Computed values

Q: What does r2SCAN give for tetragonal Sc-Zn compound Sc8Zn in I4/mmm, No. 139?
A: The energy above hull is 124 meV/atom, the cohesive energy is 3.72 eV/atom, the states at Fermi level is 1.13 per eV per atom, the unenhanced Sommerfeld coefficient is 24.03 mJ/(mol K²) and the density is 3.32 g/cm³.

Q: What does r2SCAN+rVV10 give for rhombohedral zinc indium antimonide (Zn3InSb3) in R-3, No. 148?
A: The energy above hull is 91 meV/atom, the cohesive energy is 2.30 eV/atom, the states at Fermi level is 0.31 per eV per atom, the unenhanced Sommerfeld coefficient is 5.11 mJ/(mol K²), the density is 6.40 g/cm³ and the formation energy with spin-orbit coupling is 0.000 eV/atom.